First-principles data

| formula | symmetry | method | result |
|---|---|---|---|
| triclinic PaHBr6 | P-1, #2 | r²SCAN+rVV10 | nearest-neighbour H–Br distance 1.71 angstrom; nearest-neighbour Pa–Br distance 2.66 angstrom |
| hexagonal Ti10Sn3Sb3 (titanium tin antimonide) | P-62m, #189 | DFT-r2SCAN | Ti–Ti nearest-neighbor distance 2.67 angstrom; nearest-neighbour Ti–Sn distance 2.72 angstrom; nearest-neighbour Ti–Sb distance 2.78 angstrom |
| orthorhombic intermetallic Ba4Ag3Zn | Pmm2, #25 | DFT-r2SCAN | nearest-neighbour Ag–Zn distance 2.86 angstrom; Ag–Ag nearest-neighbor distance 2.95 angstrom; nearest-neighbour Ba–Ag distance 3.39 angstrom; nearest-neighbour Ba–Zn distance 3.41 angstrom |
| monoclinic intermetallic ScHf3Mn8 | Cm, #8 | DFT-r2SCAN | Mn–Mn nearest-neighbor distance 2.46 angstrom; nearest-neighbour Hf–Mn distance 2.90 angstrom; nearest-neighbour Sc–Mn distance 2.92 angstrom |
| orthorhombic CsTl2CaCl5 (cesium thallium calcium chloride) | Immm, #71 | r²SCAN+rVV10 | nearest-neighbour Ca–Cl distance 2.60 angstrom; nearest-neighbour Tl–Cl distance 3.09 angstrom; nearest-neighbour Cs–Cl distance 3.75 angstrom |
| monoclinic K2NaInCl6 (potassium sodium indium chloride) | P21/c, #14 | r²SCAN+rVV10 | nearest-neighbour In–Cl distance 2.52 angstrom; nearest-neighbour Na–Cl distance 2.72 angstrom; nearest-neighbour K–Cl distance 3.11 angstrom |
| Ba5Bi3O | I4/mcm | r²SCAN+rVV10 | nearest-neighbour Ba–O distance 2.51 angstrom; nearest-neighbour Ba–Bi distance 3.61 angstrom |
| trigonal intermetallic Hf2ZrRu3 | P-3m1, #164 | DFT-r2SCAN | nearest-neighbour Hf–Ru distance 2.78 angstrom; nearest-neighbour Zr–Ru distance 2.80 angstrom |
| Cu2GaSe3 | Cc | DFT-r2SCAN | nearest-neighbour Cu–Se distance 2.37 angstrom; nearest-neighbour Ga–Se distance 2.40 angstrom |
| C15H10CsNO4 | P21 | r²SCAN+rVV10 | nearest-neighbour C–H distance 1.08 angstrom; nearest-neighbour C–O distance 1.23 angstrom; C–C nearest-neighbor distance 1.38 angstrom; nearest-neighbour C–N distance 1.39 angstrom; nearest-neighbour Cs–O distance 2.98 angstrom |
| monoclinic KCeP4O12 | P21, #4 | r²SCAN+U | nearest-neighbour P–O distance 1.49 angstrom; nearest-neighbour Ce–O distance 2.40 angstrom; nearest-neighbour K–O distance 2.80 angstrom |
| monoclinic Hg5CrO6 (mercury chromium oxide) | C2/c, #15 | r²SCAN+U | nearest-neighbour Cr–O distance 1.65 angstrom; nearest-neighbour Hg–O distance 2.04 angstrom |
| trigonal Ba6Ru3O14 (barium ruthenium oxide) | P3, #143 | DFT-r2SCAN | nearest-neighbour Ru–O distance 1.78 angstrom; nearest-neighbour Ba–O distance 2.56 angstrom |
| triclinic Pb4Zr2Ta2O13 (lead zirconium tantalum oxide) | P1, #1 | DFT-r2SCAN | nearest-neighbour Ta–O distance 1.92 angstrom; nearest-neighbour Zr–O distance 2.06 angstrom; nearest-neighbour Pb–O distance 2.30 angstrom |
| Y2ZrSe5 | Cmcm | r²SCAN+rVV10 | nearest-neighbour Zr–Se distance 2.58 angstrom; nearest-neighbour Y–Se distance 2.77 angstrom |
| Cs3AcBi2O6 | P-3m1 | r²SCAN+rVV10 | nearest-neighbour Bi–O distance 2.05 angstrom; nearest-neighbour Ac–O distance 2.48 angstrom; nearest-neighbour Cs–O distance 3.15 angstrom |